Calculated properties

| Formula | Space group | Method | Remark | H₂O dissociation barrier from the adsorbed state, with energies and relaxed structures from a machine-learned interatomic potential [eV] | Energy of the H₂O dissociation transition state, optimised and evaluated with a machine-learned interatomic potential [eV] |
|---|---|---|---|---|---|
| Hf₆Sc₅N₁₂(0001) slab | P-3m1, trigonal | PET-MAD, on structures that it relaxed and DFT didn't | on (0001), O next to Hf, H to Hf and N | 0.18 | -0.26 |